Computed values

Formula	Space group	Theory	Remark	Result
MnCoAl₂	P4/mmm	r2SCAN meta-GGA	-	cell volume 49.84 Å³; number of formula units Z 1
Rb₂KSc(BO₃)₂	P3̄m1	HSE06 hybrid DFT	-	cell volume (12 atoms) 170.2 Å³
Ti2CN	R-3m	vdW-DF2	-	cell volume (hexagonal axes) 126.2 Å³; number of atoms in the cell 12; volume per atom 10.52 Å³
FeBiO4	I41/a	HSE06 hybrid DFT	doubtful	cell volume 274.0 Å³; number of formula units Z 4
Ca₂CoNiN₂	Pmmm	DFT (PBEsol)	-	cell volume (6 atoms) 85.55 Å³
CaLaIrZn	Amm2	r2SCAN meta-GGA	-	cell volume 196.7 Å³; number of atoms in the cell 8
Al2InGaTe2Se2	Pm	rev-vdW-DF2	-	cell volume 464.2 Å³; number of formula units Z 2
CsHSe	P2₁/m	MACE-MPA-0 (machine-learned potential)	-	cell volume 197.4 Å³; number of atoms in the cell 6; volume per atom 32.90 Å³
C₂₀H₁₈CdN₂O₁₀	P1̄	r2SCAN+rVV10	-	cell volume (51 atoms) 492.7 Å³
Lu₂Sc₂S₃O₄	Amm2	DFT (PBEsol)	-	cell volume 321.7 Å³; number of formula units Z 2
UBiTe	P4/nmm	PET-OMat-S (machine-learned potential)	-	cell volume 179.9 Å³; number of formula units Z 2
LaAu₃Ga₂	C2/m	r2SCAN meta-GGA	-	cell volume (Z = 6) 735.5 Å³; volume per atom 20.43 Å³
antiperovskite Sc₃SnC	-	SevenNet-l3i5 (machine-learned potential)	-	cell volume (5 atoms) 93.31 Å³; volume per atom 18.66 Å³
WTiP₂I₂	P6̄m2	rev-vdW-DF2	-	cell volume 146.1 Å³; number of atoms in the cell 6; volume per atom 24.34 Å³
PtAuIn2Ge2	R-3m	SevenNet-l3i5 (machine-learned potential)	-	cell volume (hexagonal axes) 399.8 Å³; number of atoms in the cell 18; volume per atom 22.21 Å³
A15 triniobium aluminide	Pm3̄n	AM05	-	cell volume 135.5 Å³; number of formula units Z 2
Sc₇Ag₂Te₂	Imm2	r2SCAN meta-GGA	-	cell volume (Z = 2) 513.5 Å³
Cs2Pm2HfTe6	C2/m	r2SCAN+rVV10	-	cell volume (Z = 2) 905.7 Å³
Mg₂RhAu₄	I4/mmm	r2SCAN meta-GGA	-	cell volume (14 atoms) 252.2 Å³
Mg₈Ir₂MnCu	P422	r2SCAN meta-GGA	not the ground state	cell volume (12 atoms) 223.0 Å³
Cs₂CdPbBr₆	P4/mmm	r2SCAN meta-GGA	-	cell volume (10 atoms) 378.3 Å³; volume per atom 37.83 Å³
Ca₇MgSi₄	P4̄3m	PET-OMAD-S (machine-learned potential)	-	cell volume (12 atoms) 342.9 Å³
Y2AuGe	Amm2	r2SCAN meta-GGA	-	cell volume 190.0 Å³; number of formula units Z 2
L12 LaPd₃	-	r2SCAN meta-GGA	-	cell volume (4 atoms) 74.14 Å³
Zr2Si2TeS	P4mm	OFR2	-	cell volume 115.8 Å³; number of formula units Z 1; volume per atom 19.30 Å³
ZnCdSSe	Cm	Stillinger-Weber (force field)	-	cell volume (16 atoms) 380.5 Å³; volume per atom 23.78 Å³
AuNiAgIn	F222	vdW-DF-cx	-	cell volume (Z = 4) 258.5 Å³; volume per atom 16.16 Å³
BaSnO3	R-3	r2SCAN meta-GGA	-	cell volume (hexagonal axes, Z = 6) 485.4 Å³
In2N	P63mc	r2SCAN meta-GGA	-	cell volume (Z = 2) 103.8 Å³
Cr₂Te₄O₁₁	P2₁/c	r2SCAN+U	-	cell volume (Z = 2) 514.8 Å³
MgGeSbAsO₈	Cm	vdW-DF-cx	-	cell volume (Z = 2) 287.9 Å³
HfZrWC	P-6m2	MACE-MPA-0 (machine-learned potential)	-	cell volume (8 atoms) 130.0 Å³